compound  space group  system  theory  result  expt.
ScTaO4  Cmmm  -1% uniaxial strain along [010]  DFT-PBEsol  lattice constant a 6.658 Å; lattice constant b 6.783 Å; lattice constant c 3.121 Å; density 6.831 g/cm³; mean distance to the nearest neighbour 1.996 Å; shortest distance from Sc to its first shell of neighbours 2.078 Å  -
rhombohedral LaAlO3  R-3c  +0.8% uniaxial strain along [0001]  DFT-r2SCAN  lattice constant a 5.360 Å; lattice constant c 13.21 Å; density 6.481 g/cm³; mean distance to the nearest neighbour 2.029 Å; shortest distance from O to its first shell of neighbours 1.906 Å; longest distance from O to its first shell of neighbours 1.906 Å  unstrained LaAlO3 (perovskite, R-3c): a = 3.793 Å (pseudocubic perovskite cell); unstrained LaAlO3 (pseudocubic perovskite, R-3c): density = 6.51 g/cm³ (single crystal, 298 K)
hexagonal TiWAlC  No. 187  -0.5% uniaxial deformation along [1-100]  DFT-r2SCAN  lattice constant a 2.999 Å; lattice constant c 13.66 Å; density 8.425 g/cm³; mean distance to the nearest neighbour 2.276 Å; shortest distance from W to its first shell of neighbours 2.123 Å; longest distance from W to its first shell of neighbours 2.126 Å  -
monoclinic In3TiSn2O6  No. 12  C2/m chemical order, 67% hetero-pairs  DFT-r2SCAN  lattice constant a 5.740 Å; lattice constant b 9.641 Å; lattice constant c 6.854 Å; density 6.611 g/cm³; mean distance to the nearest neighbour 2.110 Å  -